{"formula": "In2BiAs", "sg": "I-42d", "xc": "r2SCAN+rVV10, harmonic, at constant volume", "constant-volume heat capacity at 298 K (r2SCAN, harmonic approximation) [J/(mol K)]": 96.4}
{"formula": "ZnGaGeN3", "sg": "P21", "xc": "r2SCAN, harmonic, at constant volume", "constant-volume heat capacity at 298 K (r2SCAN, harmonic approximation) [J/(mol K)]": 105.6}
{"formula": "BaPd2In3", "sg": "Cmcm", "case": "element: In", "xc": "r2SCAN, harmonic, at constant volume", "constant-volume heat capacity at 298 K (r2SCAN, harmonic approximation) [J/(mol K)]": 145.8}
{"formula": "ZnPdF6", "sg": "R-3, No. 148", "xc": "r2SCAN, harmonic, at constant volume", "constant-volume heat capacity at 298 K (r2SCAN, harmonic approximation) [J/(mol K)]": 163.2}
{"formula": "Ag2CdSnSe2S2", "sg": "C2", "xc": "r2SCAN, harmonic, at constant volume", "constant-volume heat capacity at 298 K (r2SCAN, harmonic approximation) [J/(mol K)]": 188.8}
{"formula": "MnNi3Ge2", "sg": "P6_3/mmc, No. 194", "xc": "r2SCAN, harmonic, at constant volume", "constant-volume heat capacity at 298 K (r2SCAN, harmonic approximation) [J/(mol K)]": 140.4}
{"formula": "Th2Ge", "sg": "I4/mcm, No. 140", "xc": "r2SCAN+rVV10, harmonic, at constant volume", "constant-volume heat capacity at 298 K (r2SCAN, harmonic approximation) [J/(mol K)]": 72.9}
{"formula": "Ta4Nb2C5", "sg": "C2/m, No. 12", "xc": "r2SCAN, harmonic, at constant volume", "constant-volume heat capacity at 298 K (r2SCAN, harmonic approximation) [J/(mol K)]": 204}
{"formula": "PbNd3Hf3SbO14", "sg": "P3_121, No. 152", "case": "element: Pb", "xc": "r2SCAN, harmonic, at constant volume", "constant-volume heat capacity at 298 K (r2SCAN, harmonic approximation) [J/(mol K)]": 438}
{"formula": "CuGa15As15I", "sg": "Cm, No. 8", "xc": "r2SCAN, harmonic, at constant volume", "constant-volume heat capacity at 298 K (r2SCAN, harmonic approximation) [J/(mol K)]": 746}
{"formula": "B2O3", "sg": "I2_13, No. 199", "case": "at: H", "xc": "r2SCAN, harmonic, at constant volume", "constant-volume heat capacity at 298 K (r2SCAN, harmonic approximation) [J/(mol K)]": 61.0, "expt.": "B2O3 (phase not stated): heat capacity 62.3 J/(mol K) (298 K)"}
{"formula": "Cd3BeTe4", "sg": "I-42m, No. 121", "xc": "r2SCAN+rVV10, harmonic, at constant volume", "constant-volume heat capacity at 298 K (r2SCAN, harmonic approximation) [J/(mol K)]": 188.0}